Computed values

Cu3AgO2 (R-3m) by DFT (PBE) → volume of the conventional unit cell (hexagonal axes, 18 atoms) 265.4 Å³